Formula; Space group; Method; net magnetic moment per f.u. [μB]
Sr3Sn4S5; R-3m; r2SCAN+rVV10; 0.00
YMnSb2; No. 129; HSE; 0.28
spinel ZnSc2Se4; -; r2SCAN+rVV10; 0.00
HfMoSb4; No. 8; r2SCAN+rVV10; 0.00